Computed values

Task: estimate the r2SCAN result for Pb3In5 [C222].
Answer: conventional cell volume (Z = 2) 455.0 Å³ and volume per atom 28.44 Å³

Task: estimate the r2SCAN+U result for Cu2Mn2Mo3O12 [P2_12_12_1].
Answer: unit-cell volume 1008 Å³, number of formula units Z 4 and volume per atom 13.26 Å³

Q: What does r2SCAN give for Sc2BiSb [R-3m]?
A: The cell volume (hexagonal axes, 12 atoms) is 315.4 Å³ and the volume per atom is 26.28 Å³.

Q: What does PET-OMAD-S+D3(BJ) (machine-learned potential) give for Ga2Al3P2As3 [Imm2]?
A: The cell volume V is 423.4 Å³ and the number of formula units Z is 2.

Task: estimate the TM result for Au4Cu [I4/mmm].
Answer: unit-cell volume (10 atoms) 159.4 Å³ and volume per atom 15.94 Å³

Task: estimate the PBE result for CaPbHf2O6 [P4/mmm].
Answer: volume of the conventional unit cell 140.0 Å³ and number of formula units Z 1

Q: What does PBEsol give for InBN2 [R3m]?
A: The cell volume (hexagonal axes) is 124.4 Å³ and the number of atoms in the cell is 12.

Task: estimate the r2SCAN result for SnSe2 [Pna2_1].
Answer: unit cell volume (Z = 4) 386.9 Å³

Q: What does r2SCAN+rVV10 give for Ba2H3I [P-3m1]?
A: The unit cell volume (Z = 1) is 139.4 Å³.

Task: estimate the rigid-ion Morse (force field) result for SnGe2O6 [C2/c].
Answer: cell volume 492.9 Å³ and number of atoms in the cell 36

Q: What does r2SCAN give for Na2Ge(OH)6 [P-3]?
A: The unit cell volume is 132.9 Å³ and the number of atoms in the cell is 15.

Q: What does SevenNet-l3i5 (machine-learned potential) give for KFe2As2 [I4/mmm]?
A: The unit cell volume (Z = 2) is 200.4 Å³.